{"compound": "TlLaTeS", "space_group": "R-3m", "method": "r2SCAN+rVV10", "energy above hull (E_hull) [meV atom⁻¹]": 31, "cohesive energy (E_coh) [eV atom⁻¹]": 4.60, "calculated density [g/cc]": 6.29, "formation energy per atom including spin-orbit coupling [eV atom⁻¹]": -1.538}
{"compound": "In3Ga", "space_group": "I4/mmm", "method": "optB88-vdW", "remark": "doubtful", "average v_F [10⁵ m/s]": 11.90}